DFT results

At the Stillinger-Weber (force field) level, ordered CdS0.6Se0.2Te0.2 in R3m shows a unit cell volume (hexagonal axes) of 811.0 Å³, a number of atoms in the cell of 30 and a volume per atom of 27.03 Å³.
At the r²SCAN+rVV10 level, Ga6HfInNi6 in R-3m shows a unit cell volume (hexagonal axes, Z = 3) of 594.7 Å³.
According to DFT (r2SCAN), ordered Mg0.5Zn0.5S in Cm has a unit cell volume (16 atoms) of 337.5 Å³.
At the DFT (PBEsol) level, Sn6S5 in C2/m shows a cell volume V of 517.6 Å³ and a number of formula units Z of 2.
According to EAM (force field), CoFeNiPt in P2/m has a volume of the unit cell (Z = 1) of 46.33 Å³.
At the PET-OMat-S (machine-learned potential) level, InAlBN3 in P3m1 shows a unit cell volume of 129.3 Å³, a number of formula units Z of 2 and a volume per atom of 10.78 Å³.
According to r²SCAN+rVV10, Tl2AgYBr6 in P21/c has a unit-cell volume (Z = 2) of 627.4 Å³.
According to DFT (r2SCAN), MgBeGa2Te5 in P1 has a unit cell volume (Z = 1) of 272.2 Å³.